DFT-r2SCAN run on La10RuAl3 in P63/mmc finished: E_above_hull = 62 meV per atom, cohesive energy per atom = 4.26 eV per atom, density of states at the Fermi level = 0.94 per eV per atom, unenhanced Sommerfeld coefficient γ = 31.2 mJ/(mol K²), calculated density = 5.89 g/cm3
DFT-r2SCAN run on PdPt7Bi2Sb2 in I4/mmm finished: E_above_hull = 38 meV per atom, cohesive energy per atom = 4.71 eV per atom, density of states at the Fermi level = 0.59 per eV per atom, unenhanced Sommerfeld coefficient γ = 16.6 mJ/(mol K²), calculated density = 14.16 g/cm3, ΔEf with SOC = -0.198 eV per atom